DFT results

Crystal & Space group & Theory & Conventional cell volume (Z = 2) [Å³] & Volume per atom [Å³] \\
\hline
BaHfSn$_2$O$_7$ & #5 & r2SCAN meta-GGA & 346.5 & 15.75 \\